1. Ti3Fe8Pt in P3m1, #156: r2SCAN magnetic moment on the platinum atom 0.35 Bohr magnetons